Computed values

We ran GGA-PBEsol on Ni4Zn3Ge5 [P-43m] and found that its unit cell volume (12 atoms) is 174.6 Å³ and its volume per atom is 14.55 Å³.
When C14 NbCo2 [P63/mmc] is calculated with r²SCAN, the unit cell volume (12 atoms) is 157.1 Å³.
We ran GGA-PBEsol on Ge2OF5 [No. 12] and found that its unit cell volume (32 atoms) is 360.7 Å³ and its volume per atom is 11.27 Å³.
When MgCdZn2O4 [No. 121] is calculated with r²SCAN, the unit cell volume is 204.4 Å³ and the number of formula units Z is 2.
We ran SevenNet-0 (machine-learned potential) on La2NiSb [No. 62] and found that its unit cell volume is 442.6 Å³ and its number of atoms in the cell is 16.
We ran r2SCAN+rVV10 on Y6SbSe5 [No. 12] and found that its unit cell volume (Z = 2) is 591.1 Å³ and its volume per atom is 24.63 Å³.
We ran vdW-DF2 on Rb2Mg2H4ClF [No. 139] and found that its unit cell volume (20 atoms) is 335.9 Å³.
When WPt2 [No. 63] is calculated with r²SCAN, the unit cell volume is 182.5 Å³ and the number of atoms in the cell is 12.
When RuCoAl2 [Fm-3m] is calculated with MACE-MPA-0 (machine-learned potential), the unit cell volume is 201.8 Å³, the number of formula units Z is 4 and the volume per atom is 12.61 Å³.
When LaCd11 [I41/amd] is calculated with r²SCAN, the unit cell volume (48 atoms) is 1084 Å³.
When Au3Y3Se4S2 [R3] is calculated with GGA-PBE, the unit cell volume (hexagonal axes, Z = 3) is 960.2 Å³.
We ran r²SCAN on Ni2CoAgIn2 [No. 38] and found that its unit cell volume is 208.3 Å³ and its number of atoms in the cell is 12.
We ran r²SCAN on Mg2ZnBN3 [No. 194] and found that its unit cell volume is 169.3 Å³ and its number of atoms in the cell is 14.
When lanthanum tantalate [No. 115] is calculated with DFT-LDA, the unit cell volume is 71.96 Å³ and the number of atoms in the cell is 6.
We ran r2SCAN+rVV10 on CaMg2Mn6P6 [P-3m1] and found that its unit cell volume (15 atoms) is 268.8 Å³.
When WMoS4 [No. 187] is calculated with rev-vdW-DF2, the unit cell volume is 107.3 Å³ and the number of formula units Z is 1.
When Cu3PtCd8 [Pm-3m] is calculated with PET-OMAD-S (machine-learned potential), the unit cell volume (12 atoms) is 239.9 Å³.
When selenium disulfide [No. 5] is calculated with PBE+D3(BJ) (remark: doubtful), the unit cell volume (6 atoms) is 141.9 Å³ and the volume per atom is 23.65 Å³.
When Y3CuSe6 [No. 2] is calculated with r2SCAN+D3(BJ)-ATM, the unit cell volume is 248.6 Å³, the number of formula units Z is 1 and the volume per atom is 24.86 Å³.
When copper(I) iodide [No. 62] is calculated with HSE06+D3, the unit cell volume (32 atoms) is 828.8 Å³.
We ran MACE-MPA-0 (machine-learned potential) on Co2Cu2Ni [P1] and found that its unit cell volume is 56.74 Å³, its number of atoms in the cell is 5 and its volume per atom is 11.35 Å³.
When HfMoWO8 [No. 156] is calculated with r2SCAN+D3(BJ), the unit cell volume (Z = 1) is 174.7 Å³.
We ran GGA-PBEsol on ordered In0.25Ga0.75Sb [No. 115] and found that its unit cell volume (8 atoms) is 240.7 Å³.
We ran PET-OMat-S (machine-learned potential) on La2Ag2ZnSn [Pc] and found that its unit cell volume is 304.8 Å³ and its number of formula units Z is 2.